{"formula": "Er2 Ge2 O7", "sg": "No. 92", "case": "Ge_i", "xc": "r2SCAN with HSE06 band edges", "remark": "further charges may be stable", "E_ZPL (electron capture, initial charge +4) [eV]": 3.07, "relaxation energy for electron capture in charge state +4 [eV]": 1.62, "mean phonon energy ħω for electron capture at q = +4 [meV]": 27, "emission maximum assuming radiative electron capture by a center of charge +4 [eV]": 1.45, "spectral width of the emission at room temperature (e⁻ capture, initial q = +4) [eV]": 0.71}
{"formula": "Fe1 Sb1 Se1", "sg": "No. 14", "case": "I_Se", "xc": "r2SCAN with HSE06 band edges", "zero-phonon line (ZPL) for hole capture at q = 0 [eV]": 0.75, "Franck-Condon shift dFC for capture of a hole by a center of charge 0 [eV]": 0.13, "average phonon energy for hole capture in charge state 0 [meV]": 30, "HR factor S, lower limit (h⁺ capture, charge state 0)": 4.2, "classical barrier for nonradiative hole capture in charge state 0 [eV]": 0.77, "luminescence band maximum for radiative capture of a hole by the defect with charge 0 [eV]": 0.62}
{"formula": "As1 Cd1 Ge1 P1", "sg": "No. 24", "case": "Co_Ge", "xc": "r2SCAN with HSE06 band edges", "zero-phonon line (ZPL) for hole capture at q = -2 [eV]": 0.71, "Franck-Condon shift dFC for capture of a hole by a center of charge -2 [eV]": 0.06, "luminescence band maximum for radiative capture of a hole by the defect with charge -2 [eV]": 0.64, "emission FWHM at room temperature for hole capture in charge state -2 [eV]": 0.13}
{"formula": "C2H5NaO6P2Zn", "sg": "No. 14", "case": "N_O, Wyckoff 4e, x = 0.38, y = 0.54, z = 0.08", "xc": "r2SCAN+rVV10 with HSE06 band edges", "E_ZPL (electron capture, initial charge 0) [eV]": 3.38, "relaxation energy for electron capture in charge state 0 [eV]": 1.28, "mean phonon energy ħω for electron capture at q = 0 [meV]": 101, "Huang–Rhys factor (lower bound) for electron capture in the 0 charge state": 12.6, "classical energy barrier to non-radiative electron capture by the defect in charge state 0 [eV]": 0.86, "emission maximum assuming radiative electron capture by a center of charge 0 [eV]": 2.10}
{"formula": "olivine-type Mg2SiS4", "case": "samarium incorporated on the magnesium sublattice, site 4c at 0.23 0.25 0.49", "xc": "r2SCAN with HSE06 band edges", "zero-phonon line (ZPL) for hole capture at q = 0 [eV]": 3.11, "Franck-Condon shift dFC for capture of a hole by a center of charge 0 [eV]": 0.23, "luminescence band maximum for radiative capture of a hole by the defect with charge 0 [eV]": 2.87, "emission FWHM at room temperature for hole capture in charge state 0 [eV]": 0.26}
{"formula": "O6 Sc1 Y3", "sg": "No. 148", "case": "Vac_Sc, on the 3b lattice site at 0, 0, 0.5", "xc": "r2SCAN with HSE06 band edges", "E_ZPL (electron capture, initial charge -2) [eV]": 4.17, "relaxation energy for electron capture in charge state -2 [eV]": 1.09, "mean phonon energy ħω for electron capture at q = -2 [meV]": 50, "Huang–Rhys factor (lower bound) for electron capture in the -2 charge state": 21.9, "classical energy barrier to non-radiative electron capture by the defect in charge state -2 [eV]": 2.20, "emission maximum assuming radiative electron capture by a center of charge -2 [eV]": 3.09}
{"formula": "In1 Si1 Te3", "sg": "No. 12", "case": "Sb_Te, 8j site at (0.24, 0.17, 0.74)", "xc": "r2SCAN+rVV10 with HSE06 band edges", "E_ZPL (electron capture, initial charge 0) [eV]": 0.67, "relaxation energy for electron capture in charge state 0 [eV]": 0.13, "mean phonon energy ħω for electron capture at q = 0 [meV]": 19, "Huang–Rhys factor (lower bound) for electron capture in the 0 charge state": 6.9, "classical energy barrier to non-radiative electron capture by the defect in charge state 0 [eV]": 0.54, "emission maximum assuming radiative electron capture by a center of charge 0 [eV]": 0.53}
{"formula": "O6 Sb1 Sr2 Y1", "sg": "No. 14", "case": "Vac_O, Wyckoff 4e, x = 0.19, y = 0.02, z = 0.27", "xc": "r2SCAN with HSE06 band edges", "remark": "further charges may be stable", "E_ZPL (electron capture, initial charge +1) [eV]": 2.94, "relaxation energy for electron capture in charge state +1 [eV]": 1.32, "mean phonon energy ħω for electron capture at q = +1 [meV]": 54, "Huang–Rhys factor (lower bound) for electron capture in the +1 charge state": 24.3, "classical energy barrier to non-radiative electron capture by the defect in charge state +1 [eV]": 0.50, "emission maximum assuming radiative electron capture by a center of charge +1 [eV]": 1.62}
{"formula": "o-HfO2", "sg": "No. 29", "case": "H_O, site at 0.23 0.96 0.75, multiplicity 4, Wyckoff letter a", "xc": "r2SCAN with HSE06 band edges", "remark": "further charges may be stable", "zero-phonon line (ZPL) for hole capture at q = -1 [eV]": 4.79, "Franck-Condon shift dFC for capture of a hole by a center of charge -1 [eV]": 1.45, "luminescence band maximum for radiative capture of a hole by the defect with charge -1 [eV]": 3.34, "emission FWHM at room temperature for hole capture in charge state -1 [eV]": 0.72}
{"formula": "B4 Ba2 O11 Sc2", "sg": "No. 15", "case": "Vac_O, 8f site at (0.01, 0.22, 1.0)", "xc": "r2SCAN with HSE06 band edges", "remark": "further charges may be stable", "zero-phonon line (ZPL) for hole capture at q = 0 [eV]": 3.31, "Franck-Condon shift dFC for capture of a hole by a center of charge 0 [eV]": 1.58, "average phonon energy for hole capture in charge state 0 [meV]": 86, "classical barrier for nonradiative hole capture in charge state 0 [eV]": 0.47, "luminescence band maximum for radiative capture of a hole by the defect with charge 0 [eV]": 1.72, "emission FWHM at room temperature for hole capture in charge state 0 [eV]": 0.90}
{"formula": "hexagonal perovskite BaNiO3", "case": "Cl_O", "xc": "r2SCAN with HSE06 band edges", "remark": "further charges may be stable", "zero-phonon line (ZPL) for hole capture at q = 0 [eV]": 1.97, "Franck-Condon shift dFC for capture of a hole by a center of charge 0 [eV]": 0.61, "average phonon energy for hole capture in charge state 0 [meV]": 55, "HR factor S, lower limit (h⁺ capture, charge state 0)": 10.9, "classical barrier for nonradiative hole capture in charge state 0 [eV]": 0.76, "luminescence band maximum for radiative capture of a hole by the defect with charge 0 [eV]": 1.36}
{"formula": "B2 Ba1 O6 Zr1", "sg": "No. 148", "case": "Si_B", "xc": "r2SCAN with HSE06 band edges", "zero-phonon line (ZPL) for hole capture at q = 0 [eV]": 3.60, "Franck-Condon shift dFC for capture of a hole by a center of charge 0 [eV]": 2.01, "average phonon energy for hole capture in charge state 0 [meV]": 53, "HR factor S, lower limit (h⁺ capture, charge state 0)": 37.9, "classical barrier for nonradiative hole capture in charge state 0 [eV]": 0.31, "luminescence band maximum for radiative capture of a hole by the defect with charge 0 [eV]": 1.58}
{"formula": "SrGa2O4", "sg": "P21/c", "case": "F on O's site, site 4e at 0.19 0.72 0.42", "xc": "r2SCAN with HSE06 band edges", "zero-phonon line (ZPL) for hole capture at q = 0 [eV]": 3.75, "Franck-Condon shift dFC for capture of a hole by a center of charge 0 [eV]": 2.08, "average phonon energy for hole capture in charge state 0 [meV]": 39, "HR factor S, lower limit (h⁺ capture, charge state 0)": 53.6, "classical barrier for nonradiative hole capture in charge state 0 [eV]": 0.34, "luminescence band maximum for radiative capture of a hole by the defect with charge 0 [eV]": 1.67}
{"formula": "InGa7N8", "sg": "Cm", "case": "V on Ga's site, site 4b at 0.25 0.25 0.5", "xc": "r2SCAN with HSE06 band edges", "remark": "further charges may be stable", "E_ZPL (electron capture, initial charge +2) [eV]": 1.38, "relaxation energy for electron capture in charge state +2 [eV]": 0.52, "mean phonon energy ħω for electron capture at q = +2 [meV]": 85, "Huang–Rhys factor (lower bound) for electron capture in the +2 charge state": 6.1, "classical energy barrier to non-radiative electron capture by the defect in charge state +2 [eV]": 0.36, "emission maximum assuming radiative electron capture by a center of charge +2 [eV]": 0.86}
{"formula": "fergusonite LuNbO4", "sg": "No. 15", "case": "Ni_Nb", "xc": "r2SCAN with HSE06 band edges", "remark": "further charges may be stable", "zero-phonon line (ZPL) for hole capture at q = -3 [eV]": 3.20, "Franck-Condon shift dFC for capture of a hole by a center of charge -3 [eV]": 0.79, "average phonon energy for hole capture in charge state -3 [meV]": 57, "HR factor S, lower limit (h⁺ capture, charge state -3)": 13.9, "classical barrier for nonradiative hole capture in charge state -3 [eV]": 1.82, "luminescence band maximum for radiative capture of a hole by the defect with charge -3 [eV]": 2.41}
{"formula": "F6 In1 Y1", "sg": "No. 225", "case": "S_F", "xc": "r2SCAN with HSE06 band edges", "remark": "further charges may be stable", "zero-phonon line (ZPL) for hole capture at q = -1 [eV]": 5.09, "Franck-Condon shift dFC for capture of a hole by a center of charge -1 [eV]": 1.63, "average phonon energy for hole capture in charge state -1 [meV]": 33, "HR factor S, lower limit (h⁺ capture, charge state -1)": 48.9, "classical barrier for nonradiative hole capture in charge state -1 [eV]": 1.83, "luminescence band maximum for radiative capture of a hole by the defect with charge -1 [eV]": 3.46}
{"formula": "Bi4V2O11", "sg": "Cm", "case": "F on O's site, site 4b at 0.32 0.25 0.71", "xc": "r2SCAN with HSE06 band edges", "remark": "further charges may be stable; The perfect crystal gains by a distortion that a defect or a carrier set off in another calculation, so it is probably unstable at 0 K, and these numbers are for the undistorted form", "zero-phonon line (ZPL) for hole capture at q = 0 [eV]": 2.70, "Franck-Condon shift dFC for capture of a hole by a center of charge 0 [eV]": 1.02, "average phonon energy for hole capture in charge state 0 [meV]": 63, "classical barrier for nonradiative hole capture in charge state 0 [eV]": 0.69, "luminescence band maximum for radiative capture of a hole by the defect with charge 0 [eV]": 1.68, "emission FWHM at room temperature for hole capture in charge state 0 [eV]": 0.65}
{"formula": "As1 S2", "sg": "No. 4", "case": "Vac_As, site at 0.27 0.28 0.94, multiplicity 2, Wyckoff letter a", "xc": "r2SCAN+rVV10 with HSE06 band edges", "remark": "From another starting structure this defect rearranged the whole cell, so a lower form exists, its energies are upper limits, and its levels may be wrong", "E_ZPL (electron capture, initial charge 0) [eV]": 1.13, "relaxation energy for electron capture in charge state 0 [eV]": 0.56, "mean phonon energy ħω for electron capture at q = 0 [meV]": 25, "Huang–Rhys factor (lower bound) for electron capture in the 0 charge state": 22.2, "classical energy barrier to non-radiative electron capture by the defect in charge state 0 [eV]": 0.14, "emission maximum assuming radiative electron capture by a center of charge 0 [eV]": 0.57}
{"formula": "cubic In2O3", "case": "B_In, Wyckoff 24d, x = 0.28, y = 0, z = 0.25", "xc": "r2SCAN with HSE06 band edges", "E_ZPL (electron capture, initial charge +1) [eV]": 1.51, "mean phonon energy ħω for electron capture at q = +1 [meV]": 49, "classical energy barrier to non-radiative electron capture by the defect in charge state +1 [eV]": 0.13}
{"formula": "brownmillerite Sr2ScGaO5", "case": "Vac_Ga", "xc": "r2SCAN with HSE06 band edges", "remark": "further charges may be stable", "E_ZPL (electron capture, initial charge -2) [eV]": 2.60, "relaxation energy for electron capture in charge state -2 [eV]": 1.40, "mean phonon energy ħω for electron capture at q = -2 [meV]": 49, "Huang–Rhys factor (lower bound) for electron capture in the -2 charge state": 28.7, "classical energy barrier to non-radiative electron capture by the defect in charge state -2 [eV]": 0.26, "emission maximum assuming radiative electron capture by a center of charge -2 [eV]": 1.20}
{"formula": "Lu3Ga5O12 garnet", "case": "Ga_Lu", "xc": "r2SCAN with HSE06 band edges", "remark": "further charges may be stable", "E_ZPL (electron capture, initial charge +1) [eV]": 4.21, "relaxation energy for electron capture in charge state +1 [eV]": 1.15, "mean phonon energy ħω for electron capture at q = +1 [meV]": 53, "Huang–Rhys factor (lower bound) for electron capture in the +1 charge state": 21.8, "classical energy barrier to non-radiative electron capture by the defect in charge state +1 [eV]": 2.03, "emission maximum assuming radiative electron capture by a center of charge +1 [eV]": 3.06}
{"formula": "NaSn2(PO4)3", "sg": "R-3c", "case": "Sb on Sn's site", "xc": "r2SCAN with HSE06 band edges", "zero-phonon line (ZPL) for hole capture at q = -1 [eV]": 3.26, "Franck-Condon shift dFC for capture of a hole by a center of charge -1 [eV]": 1.48, "average phonon energy for hole capture in charge state -1 [meV]": 71, "classical barrier for nonradiative hole capture in charge state -1 [eV]": 0.53, "luminescence band maximum for radiative capture of a hole by the defect with charge -1 [eV]": 1.78, "emission FWHM at room temperature for hole capture in charge state -1 [eV]": 0.82}
{"formula": "rock-salt SrO", "sg": "Fm-3m", "case": "N on O's site", "xc": "r2SCAN with HSE06 band edges", "zero-phonon line (ZPL) for hole capture at q = -1 [eV]": 2.59, "Franck-Condon shift dFC for capture of a hole by a center of charge -1 [eV]": 0.82, "average phonon energy for hole capture in charge state -1 [meV]": 41, "HR factor S, lower limit (h⁺ capture, charge state -1)": 20.1, "classical barrier for nonradiative hole capture in charge state -1 [eV]": 0.95, "luminescence band maximum for radiative capture of a hole by the defect with charge -1 [eV]": 1.77}
{"formula": "Ba1 Ge1 O6 Te1", "sg": "No. 188", "case": "Vac_Ba", "xc": "r2SCAN with HSE06 band edges", "E_ZPL (electron capture, initial charge -1) [eV]": 3.08, "relaxation energy for electron capture in charge state -1 [eV]": 1.71, "mean phonon energy ħω for electron capture at q = -1 [meV]": 64, "Huang–Rhys factor (lower bound) for electron capture in the -1 charge state": 26.7, "classical energy barrier to non-radiative electron capture by the defect in charge state -1 [eV]": 0.28, "emission maximum assuming radiative electron capture by a center of charge -1 [eV]": 1.38}
{"formula": "cubic Dy2O3", "case": "Si_O", "xc": "r2SCAN with HSE06 band edges", "zero-phonon line (ZPL) for hole capture at q = +3 [eV]": 3.22, "average phonon energy for hole capture in charge state +3 [meV]": 50, "luminescence band maximum for radiative capture of a hole by the defect with charge +3 [eV]": 2.26}
{"formula": "La2 O4 Sr1", "sg": "No. 227", "case": "Vac_O", "xc": "r2SCAN with HSE06 band edges", "remark": "further charges may be stable", "zero-phonon line (ZPL) for hole capture at q = +1 [eV]": 2.81, "Franck-Condon shift dFC for capture of a hole by a center of charge +1 [eV]": 0.77, "average phonon energy for hole capture in charge state +1 [meV]": 43, "HR factor S, lower limit (h⁺ capture, charge state +1)": 17.7, "classical barrier for nonradiative hole capture in charge state +1 [eV]": 1.35, "luminescence band maximum for radiative capture of a hole by the defect with charge +1 [eV]": 2.04}
{"formula": "Ba2 F1 In1 O3", "sg": "No. 129", "case": "Vac_Ba, multiplicity 2, Wyckoff letter c, fractional position 0.25, 0.25, 0.38", "xc": "r2SCAN with HSE06 band edges", "remark": "further charges may be stable", "E_ZPL (electron capture, initial charge -1) [eV]": 2.85, "relaxation energy for electron capture in charge state -1 [eV]": 1.02, "mean phonon energy ħω for electron capture at q = -1 [meV]": 43, "Huang–Rhys factor (lower bound) for electron capture in the -1 charge state": 23.9, "classical energy barrier to non-radiative electron capture by the defect in charge state -1 [eV]": 0.82, "emission maximum assuming radiative electron capture by a center of charge -1 [eV]": 1.83}
{"formula": "K1 La1 Na1 Nb1 O5", "sg": "No. 129", "case": "Ba_K", "xc": "r2SCAN with HSE06 band edges", "remark": "further charges may be stable", "zero-phonon line (ZPL) for hole capture at q = 0 [eV]": 4.10, "Franck-Condon shift dFC for capture of a hole by a center of charge 0 [eV]": 1.14, "average phonon energy for hole capture in charge state 0 [meV]": 69, "HR factor S, lower limit (h⁺ capture, charge state 0)": 16.5, "luminescence band maximum for radiative capture of a hole by the defect with charge 0 [eV]": 2.96}
{"formula": "Al1 In1 Mg1 Te4", "sg": "No. 82", "case": "Zn_In", "xc": "r2SCAN+rVV10 with HSE06 band edges", "remark": "further charges may be stable", "E_ZPL (electron capture, initial charge 0) [eV]": 1.61, "relaxation energy for electron capture in charge state 0 [eV]": 0.51, "mean phonon energy ħω for electron capture at q = 0 [meV]": 18, "Huang–Rhys factor (lower bound) for electron capture in the 0 charge state": 27.4, "classical energy barrier to non-radiative electron capture by the defect in charge state 0 [eV]": 0.61, "emission maximum assuming radiative electron capture by a center of charge 0 [eV]": 1.11}
{"formula": "B2 Mg1 O5 Sr1", "sg": "No. 14", "case": "Vac_Sr", "xc": "r2SCAN with HSE06 band edges", "remark": "further charges may be stable", "E_ZPL (electron capture, initial charge -1) [eV]": 4.20, "relaxation energy for electron capture in charge state -1 [eV]": 1.34, "mean phonon energy ħω for electron capture at q = -1 [meV]": 92, "Huang–Rhys factor (lower bound) for electron capture in the -1 charge state": 14.6, "classical energy barrier to non-radiative electron capture by the defect in charge state -1 [eV]": 1.52, "emission maximum assuming radiative electron capture by a center of charge -1 [eV]": 2.86}
{"formula": "Sm2Ti2O5S2", "sg": "I4/mmm", "case": "V on Ti's site", "xc": "r2SCAN with HSE06 band edges", "zero-phonon line (ZPL) for hole capture at q = -1 [eV]": 1.22, "Franck-Condon shift dFC for capture of a hole by a center of charge -1 [eV]": 0.70, "average phonon energy for hole capture in charge state -1 [meV]": 79, "HR factor S, lower limit (h⁺ capture, charge state -1)": 8.9, "classical barrier for nonradiative hole capture in charge state -1 [eV]": 0.10}
{"formula": "O4 Sn2 Ti1", "sg": "No. 135", "case": "Ti_i", "xc": "r2SCAN with HSE06 band edges", "zero-phonon line (ZPL) for hole capture at q = +3 [eV]": 1.33, "Franck-Condon shift dFC for capture of a hole by a center of charge +3 [eV]": 0.62, "average phonon energy for hole capture in charge state +3 [meV]": 62, "HR factor S, lower limit (h⁺ capture, charge state +3)": 10.0, "luminescence band maximum for radiative capture of a hole by the defect with charge +3 [eV]": 0.72}